Computed values

monoclinic CuSn$_2$GaO$_4$ (copper tin gallium oxide) in C2/m, no. 12, (100) facet, 5.6 Å film by r²SCAN → surface ionization potential 4.58 eV
SrS(100) (Fm-3m)/KSnAs(10-10) (P6$_3$mc) interface by r2SCAN+rVV10 with HSE06 band edges → valence band lineup (SrS measured from KSnAs) -2.56 eV, conduction band lineup (SrS measured from KSnAs) 0.00 eV